Compound	Space group	Theory	Result
Sr$_2$Rh$_4$Sb$_3$	Cmce, orthorhombic	r2SCAN	unit cell volume (Z = 4) 744.8 Å³
BaZnCuSi	R3m, rhombohedral	PBEsol	volume of the conventional unit cell (hexagonal axes) 258.4 Å³; number of formula units Z 3
In$_2$Sn$_2$BiSb	P$\bar{4}$m2, tetragonal	PET-OMat-S (machine-learned potential)	cell volume V (Z = 1) 206.2 Å³; volume per atom 34.36 Å³
monoclinic nickel diphosphide	C2/c, monoclinic	revPBE	unit cell volume (12 atoms) 182.4 Å³
FeO	P-62m	r2SCAN+U	unit-cell volume 122.5 Å³; number of formula units Z 6
MnPt3	Cmmm	r2SCAN	unit cell volume (8 atoms) 120.4 Å³
NaO (disodium peroxide)	C2/m, monoclinic	MACE-MPA-0 (machine-learned potential)	unit cell volume (8 atoms) 118.1 Å³
L12 LuPd$_3$	-	HSE06	unit cell volume 67.20 Å³; number of atoms in the cell 4
LiPbP	P63mc	r2SCAN	conventional cell volume (Z = 2) 140.2 Å³; volume per atom 23.36 Å³
Hg$_8$Cd$_7$NbTe$_8$Se$_8$	P1, triclinic	r2SCAN+rVV10	unit-cell volume 1014 Å³; number of atoms in the cell 32; volume per atom 31.69 Å³
Ti$_6$PdAg	Pm$\bar{3}$, cubic	MS2	unit cell volume (8 atoms) 129.6 Å³
LaYO$_2$I$_2$	P2$_1$/m, monoclinic	HSE06+D3	unit cell volume 282.8 Å³; number of formula units Z 2
PtAuS$_2$	P2/m, monoclinic	r2SCAN	unit cell volume 157.2 Å³; number of atoms in the cell 8
Y$_3$Sb$_2$S	P$\bar{3}$m1, trigonal	PET-OMAD-S (machine-learned potential)	unit cell volume (6 atoms) 153.7 Å³
CoU$_2$O$_6$	C2/c, monoclinic	r2SCAN+U	unit cell volume (Z = 4) 459.7 Å³
TiTaHfAl$_5$	P4/mmm, tetragonal	r2SCAN+rVV10	cell volume (Z = 1) 132.1 Å³